DFT results

## RhSnZn (space group No. 216)
SCAN+rVV10 results
unit cell volume: 220.1 Å³
number of atoms in the cell: 12
volume per atom: 18.34 Å³